compound & space group & method & result \\
\hline
Rb$_2$KIn$_3$Sb$_2$ & R-3m & r²SCAN & cell volume V (hexagonal axes) 847.2 Å³; number of atoms in the cell 24 \\
Ti2VBi & P4/mmm & HSEsol+SOC & unit-cell volume (4 atoms) 67.87 Å³ \\
Ba$_3$RaPd$_2$O$_6$ & C2 & GGA-PBEsol & unit cell volume (24 atoms) 415.5 Å³ \\
KBiTi$_2$O$_6$ & R3 & GGA-PBEsol & unit-cell volume (hexagonal axes, Z = 3) 365.0 Å³; volume per atom 12.17 Å³ \\
NiPdO$_2$ & I4$_1$22 & r²SCAN & cell volume 177.4 Å³; number of atoms in the cell 16; volume per atom 11.09 Å³ \\
LaPdZnGa$_2$ & I-4m2 & PET-OMat-S (machine-learned potential) & volume of the unit cell (Z = 2) 200.7 Å³ \\
ZrIn$_2$Ga & I4/mmm & TPSS & conventional cell volume 163.9 Å³; number of formula units Z 2 \\
AuAs2Te & P2/m & r²SCAN & volume of the unit cell (Z = 1) 90.40 Å³; volume per atom 22.60 Å³ \\
TiCuGe & Pnma & r²SCAN & cell volume (12 atoms) 172.4 Å³ \\
Mg$_3$Y$_3$Pd$_2$Au & P-62m & r2SCAN+SOC & cell volume (Z = 1) 197.2 Å³; volume per atom 21.92 Å³ \\
LaNbO$_4$ & P-4m2 & GGA-PBE & volume of the conventional unit cell 76.95 Å³; number of atoms in the cell 6; volume per atom 12.83 Å³ \\
Zr$_2$BS & R-3m & r2SCAN+rVV10 & cell volume V (hexagonal axes, 12 atoms) 196.3 Å³ \\
Na$_3$Ca$_2$BiO$_6$ & Fddd & GGA-PBEsol & conventional cell volume (96 atoms) 1284 Å³ \\
wolframite InTaO4 & P2/c & MACE-MPA-0 (machine-learned potential) & unit cell volume (Z = 2) 150.5 Å³; volume per atom 12.54 Å³ \\
PbBi$_2$Nb$_2$S$_4$ & R-3m & r2SCAN+rVV10 & cell volume (hexagonal axes, Z = 3) 614.5 Å³ \\
Ga$_2$S$_3$ & R-3c & DFT-LDA & cell volume V (hexagonal axes) 532.9 Å³; number of formula units Z 6 \\